crystal; space group; case; functional; remark; result
chalcopyrite magnesium silicon arsenide; -; applied [001]–[100] shear of +3.6%; DFT-PBEsol; -; lowest zone-center optical phonon frequency (negative if imaginary) 71.27 cm-1
LiCu3TiTe4; P-43m; +1.5% biaxial strain in the (111) plane; PET-MAD-S 1.6 (machine-learned potential); -; lowest zone-center optical phonon frequency (negative if imaginary) 56.31 cm-1
La₃CSb; No. 221; -; PET-MAD-S 1.6 (machine-learned potential); -; lowest zone-center optical phonon frequency (negative if imaginary) 64.61 cm-1
AgGeSeS2; C2/m; +3% biaxial strain in the (001) plane; r2SCAN+D3(BJ); -; lowest zone-center optical phonon frequency (negative if imaginary) 28.11 cm-1
AlBNP; Pmm2; -1% biaxial strain in the (010) plane; CHGNet 0.3.0 (machine-learned potential); doubtful: it relaxed to a cell whose proportions differ from the given one's by over 8%; lowest zone-center optical phonon frequency (negative if imaginary) 164.0 cm-1
CaSrBa₂O₄; No. 10; applied [100]–[010] shear of +3.6%; DFT-PBEsol; -; "lowest zone-center optical phonon frequency (negative if imaginary) 41.10 cm-1; average ε_∞ 4.180; directionally averaged long-wavelength refractive index 2.045"
SnPbTe₂; No. 160; -; DFT-PBEsol; -; lowest zone-center optical phonon frequency (negative if imaginary) 52.87 cm-1
Cr₂Ta₃; No. 139; -; PET-OMat-S (machine-learned potential); -; lowest zone-center optical phonon frequency (negative if imaginary) 63.68 cm-1
Fe₂O₅; No. 12; -; DFT-r2SCAN; "not the ground state; doubtful"; lowest zone-center optical phonon frequency (negative if imaginary) -92.93 cm-1
GeSiC₂; No. 115; biaxially strained by +1.2% in the (001) plane; DFT-r2SCAN; -; "lowest zone-center optical phonon frequency (negative if imaginary) 292.0 cm-1; orientation-averaged phonon thermal conductivity at room temperature 212.8 W/(m·K); phonon thermal conductivity κ_ph in the plane normal to c at room temperature 232.8 W/(m·K); lattice contribution to the c-axis thermal conductivity at room temperature 173.0 W/(m·K); average κ_L at room temperature (isotopically pure) 313.1 W/(m·K)"
CoAuSn4; P4/mmm; -; HSE03; -; lowest zone-center optical phonon frequency (negative if imaginary) 61.22 cm-1
NaCs₂SbO₄; No. 82; -; DFT-PBEsol; -; "lowest zone-center optical phonon frequency (negative if imaginary) 30.29 cm-1; average ε_∞ 3.055; directionally averaged long-wavelength refractive index 1.748; double refraction (n_e − n_o) -0.018"